Simulation summary

C40 NbSi2(10-10)
functional: r²SCAN
surface energy: 2.27 J/m²

FeCoPd14Be16 (Fm-3m)
functional: r²SCAN
bulk modulus: 191 GPa

epsilon-VO(PO4) (Cc)
functional: r²SCAN
remark: signs depend on the cell's orientation
electrons' part of the Pockels coefficient (r33): 3.89 pm/V
electrons' part of the Pockels coefficient (r11): 4.20 pm/V
electrons' part of the Pockels coefficient (r51): 1.09 pm/V
electrons' part of the Pockels coefficient (r42): 0.81 pm/V
electrons' part of the Pockels coefficient (r31): -0.66 pm/V
electrons' part of the Pockels coefficient (r62): 0.51 pm/V

Ba3PtAl10O20 (C2/m)
functional: r²SCAN
formation energy: -3.10 eV per atom

KLiPdCl6 (P312)
functional: HLE16
remark: doubtful
hole mass (harmonic mean over directions): 7.626 m_e

Sc3Pd2In3 (P-62m)
functional: r²SCAN
bulk modulus: 93 GPa

SbN9 (R-3)
functional: PET-OMat-S+D3(BJ) (machine-learned potential)
volume: 14.8 Å³ per atom

Mg30MnFeO32 (Pmmm), at 300 K
functional: r2SCAN+U
lattice thermal conductivity (a): 28 W/(m K)
lattice thermal conductivity (b): 27 W/(m K)
lattice thermal conductivity (c): 26 W/(m K)